| Crystal | Symmetry | Functional | Remark | Result | observed |
|---|---|---|---|---|---|
| monoclinic Li3 Ni2 O6 Sb1 | C2/m, no. 12 | r2SCAN+U | - | TCW 16 K | Curie-Weiss temperature = 8 K (polycrystal, approximate, Curie-Weiss fit above 100 K, magnetic susceptibility) |
| rhombohedral Co1 Na3 O8 Sc3 | R-3m, no. 166 | r2SCAN+U | - | TCW -3.4 K | - |
| Y2Be2FeSi2O10 | P21/c | r2SCAN+U | - | TCW -1.4 K | - |
| C6H14Cl2MnN2O4 | P21 | r2SCAN+rVV10 | - | TCW -1.4 K | - |
| cubic F8 Na6 Pd1 | Fm-3m, no. 225 | DFT-r2SCAN | - | TCW -8.3 K | - |
| monoclinic Mn1 O8 Rb1 S2 | C2/m, no. 12 | r2SCAN+U | - | TCW -23 K | - |
| orthorhombic Ag1 Cl2 F2 K2 | Cmce, no. 64 | DFT-r2SCAN | - | TCW 76 K | - |
| monoclinic Ag1 Pd2 Y8 | C2/m, no. 12 | DFT-r2SCAN | - | TCW 40 K | - |
| monoclinic Ag1 F6 Pd2 | C2/m, no. 12 | DFT-r2SCAN | - | TCW 7.2 K | - |
| orthorhombic Ag1 F5 Pd1 Rb1 | Imma, no. 74 | DFT-r2SCAN | - | TCW 16 K | - |
| cubic Fe1 Ru1 V6 | Pm-3, no. 200 | DFT-r2SCAN | - | TCW -570 K; bandwidth of spin-wave excitations 86 meV | - |
| monoclinic Fe1 O6 Pd1 Te1 | C2, no. 5 | r2SCAN+U | Some of its fitted couplings may be false, so none of these values can be relied on | TCW -13 K | - |